{"formula": "CeMg", "sg": "P4/mmm", "xc": "r²SCAN", "atomization energy per atom [eV atom⁻¹]": 2.86, "density of states at the Fermi level [per eV per atom]": 1.01, "bare electronic specific heat coefficient γ [mJ/(mol K²)]": 4.78, "crystallographic density Dx [g cm⁻³]": 4.55, "experimental value": "CeMg (CsCl type, Pm-3m): Sommerfeld coefficient 40 mJ/(mol K²) (low-temperature value, magnetically ordered state)"}
{"formula": "monoclinic Sr₂Ca", "sg": "C2/m", "xc": "r²SCAN", "atomization energy per atom [eV atom⁻¹]": 1.89, "density of states at the Fermi level [per eV per atom]": 0.50, "bare electronic specific heat coefficient γ [mJ/(mol K²)]": 3.54, "crystallographic density Dx [g cm⁻³]": 2.29}
{"formula": "Sc2Mn3Ru", "sg": "C2/m", "xc": "r²SCAN", "atomization energy per atom [eV atom⁻¹]": 4.28, "density of states at the Fermi level [per eV per atom]": 0.65, "bare electronic specific heat coefficient γ [mJ/(mol K²)]": 9.24, "crystallographic density Dx [g cm⁻³]": 6.03}
{"formula": "rhombohedral NbMn₃", "sg": "R-3m", "xc": "r²SCAN", "atomization energy per atom [eV atom⁻¹]": 3.95, "density of states at the Fermi level [per eV per atom]": 0.71, "bare electronic specific heat coefficient γ [mJ/(mol K²)]": 6.72, "crystallographic density Dx [g cm⁻³]": 7.38}